| formula | symmetry | system | theory | remark | result |
|---|---|---|---|---|---|
| vertical gallium germanium telluride/bismuth oxybromide heterostructure of monolayers | - | - | r²SCAN+rVV10 | - | binding energy E$_b$ 11.8 meV/Å^2; van der Waals gap 3.69 Å; interface dipole potential step -0.0138 eV |
| orthorhombic Fe1 Ir4 Rh1 | Pmmm | - | r²SCAN with spin–orbit coupling | - | magnetocrystalline anisotropy constant 3.04 MJ/m³; magneto-crystalline anisotropy energy E$_{MCA}$ 1.6 meV per magnetic atom; magnetocrystalline anisotropy field μ₀H_A 21 T; magnetic hardness parameter κ 5.35; upper limit of the energy product 27 kJ/m³; magnetization due to electron spin 0.37 T |
| a-Ta$_{22.1}$Bi$_9$O$_{68.8}$ | - | - | r²SCAN+rVV10 | a learned potential made the glass | constant-volume specific heat (harmonic approximation, 500 K) 0.318 J/(g K); constant-volume specific heat (harmonic approximation, 600 K) 0.328 J/(g K) |
| ZrMo2O8 | C2/c | electrons | r²SCAN with spin–orbit coupling | - | (S²σ/τ)_max at T = 300 K 6.7 ×10¹⁰ W/(m K² s); (S²σ/τ)_max at T = 600 K 15 ×10¹⁰ W/(m K² s); (S²σ/τ)_max at T = 900 K 20 ×10¹⁰ W/(m K² s) |